r²SCAN gives the (01-111) surface of La5Au2Bi3Sb2 (R3m) (remark: on the LaAu side of (0 1 −1 11), next to Au, La and Sb) a r2SCAN activation energy for dissociation of adsorbed H2 of 0.66 eV, an energy barrier for dissociating gaseous H2 on the surface (r²SCAN) of 0.53 eV, a final-state energy for H2 dissociation onto adjacent sites (r2SCAN) of 0.37 eV and a r2SCAN transition-state energy for H2 dissociation of 0.53 eV. r²SCAN gives a (10-1) slab of monoclinic YP5 (yttrium pentaphosphide) (No. 11) (remark: on (10−1), next to P and Y) a r2SCAN activation energy for dissociation of adsorbed H2 of 1.13 eV, an energy barrier for dissociating gaseous H2 on the surface (r²SCAN) of 0.907 eV, a final-state energy for H2 dissociation onto adjacent sites (r2SCAN) of 0.61 eV and a r2SCAN transition-state energy for H2 dissociation of 0.91 eV.